Calculated properties

formula & space group & case & functional & remark & result \\
\hline
Ca2TiO4 (calcium titanium oxide) & Pnma & V_O center, Wyckoff position 4c at (0.05, 0.25, 0.72) & r2SCAN with HSE06 band edges & further charges may be stable & (2+/+) level relative to the valence band maximum 3.04 eV; (2+/+) level's depth below the conduction band minimum 2.79 eV; (+/0) level relative to the valence band maximum 3.63 eV; donor ionization energy (+/0) 2.20 eV \\
Zr3PSe3 & P2_1/m & - & r²SCAN & - & dNN(Zr–P) 2.55 Å; dNN(Zr–Se) 2.66 Å \\
Sr4BiI5 (strontium bismuth iodide) & C2/m & Te_I center, Wyckoff 4i, x = 0.33, y = 0, z = 0.15, growth conditions giving the defect its lowest formation energy & r2SCAN+rVV10 with HSE06 band edges & further charges may be stable & formation energy ΔEf with the Fermi level at the center of the bandgap 0.59 eV \\
BiCuHfS4 (bismuth copper hafnium sulfide) & Imma & - & r²SCAN & - & S 3p electron count per atom (filled states) 4.7; DOS-weighted average of E − E_VBM over occupied S 3p states -3.32 eV \\
La-Ni-Al compound LaNiAl9 & P6_3/mmc & - & r²SCAN & - & real part ε1 of the complex permittivity for 633 nm light -19; imaginary part of the relative permittivity at 633 nm 34 \\
InGaTe3 (indium gallium telluride) & Cc & - & G0W0 with the Wannier-Mott model (from r2SCAN) & with the binding by the Wannier-Mott model & theoretical optical gap E_opt from G_0W_0 plus the Bethe-Salpeter equation 1.61 eV; G0W0-BSE energy of the first direct exciton 1.61 eV \\
SrMg2N2 & P-3m1 & electrons & r2SCAN with spin–orbit coupling & - & thermopower at 600 K for a doping level of 1e+18 cm⁻³ -618 μV/K; thermopower at 600 K for a doping level of 1e+19 cm⁻³ -421 μV/K; thermopower at 600 K for a doping level of 1e+20 cm⁻³ -234 μV/K; thermopower at 600 K for a doping level of 1e+21 cm⁻³ -87 μV/K \\
WTe2 (tungsten telluride) & P-6m2 & - & r²SCAN & - & no 4.119; n (E ∥ c) 2.583 \\